- Ag3Hg (P2/m): r2SCAN meta-GGA cell volume 439.9 Å³, number of atoms in the cell 24, volume per atom 18.33 Å³
- RbNa3Ag8 (P3m1): r2SCAN meta-GGA conventional cell volume 264.6 Å³, number of atoms in the cell 12
- ordered Si₀.₅Sn₀.₅ (Cm, No. 8): DFT (PBEsol) cell volume 337.4 Å³, number of atoms in the cell 16
- InSb₃SSe₅ (Cm, No. 8): r2SCAN+D3(BJ)-ATM conventional cell volume (Z = 2) 533.0 Å³
- TiNi₆Ge (P4/mmm, No. 123): BLYP volume of the unit cell 97.62 Å³, number of atoms in the cell 8
- SmNiGa₄ (Cmcm, No. 63): DFT (PBEsol) unit cell volume 405.1 Å³, number of formula units Z 4, volume per atom 16.88 Å³
- BCl (P4₂/nmc, No. 137): PET-OMat-S+D3(BJ) (machine-learned potential) cell volume V 350.9 Å³, number of formula units Z 8
- HfZr2SiO8 (C222): r2SCAN meta-GGA unit-cell volume 303.2 Å³, number of formula units Z 2
- CsCl-type YIr: PBE+D3 unit cell volume 39.06 Å³, number of formula units Z 1, volume per atom 19.53 Å³
- Ca₂CoRu₃B₄ (P4̄m2, No. 115): r2SCAN meta-GGA unit cell volume (Z = 1) 148.1 Å³
- BaRhGe₃ (I4mm, No. 107): r2SCAN meta-GGA volume of the unit cell 212.1 Å³, number of atoms in the cell 10
- Co₅Ag₆Cu (P3m1, No. 156): DFT (PBE) unit cell volume (12 atoms) 175.4 Å³